Computed values

Task: estimate the LDA result for Cd₃Hg₃S₂Se₄ (space group P3m1, trigonal).
Answer: conventional cell volume (Z = 1) 321.0 Å³

Task: estimate the HSE result for MnF₃ (space group C2/c, monoclinic).
Answer: conventional cell volume (16 atoms) 217.8 Å³

Q: What does PET-OMat-S (machine-learned potential) give for Sr₂Cr₃O₅ (space group Cmmm, orthorhombic)?
A: The conventional cell volume is 291.4 Å³ and the number of formula units Z is 2.

Task: estimate the r2SCAN+rVV10 result for Mg₂Sn₃Se₇S (space group P2₁3, cubic).
Answer: conventional cell volume 1315 Å³, number of formula units Z 4 and volume per atom 25.28 Å³